| crystal | symmetry | method | highest polar longitudinal frequency [cm-1] |
|---|---|---|---|
| SeO2 | P42/mbc | r2SCAN and r2SCAN+rVV10 | 945 |
| MoLiP2O7 | No. 4 | r2SCAN+U and HSE06 | 1249 |
| TaK7As4 | No. 31 | r2SCAN and r2SCAN+rVV10 | 253 |
| VGaCa2O6 | No. 14 | r2SCAN | 758 |
| ordered Cd0.2Zn0.8Se0.8S0.2 | No. 44 | r2SCAN | 326 |
| LiTiSi2O6 | C2/c | r2SCAN+U and HSE06 | 1184 |
| TaFeNi2O6 | No. 146 | r2SCAN+U and HSE06 | 790 |
| Sc2MnS4 | No. 12 | r2SCAN and HSE06 | 415 |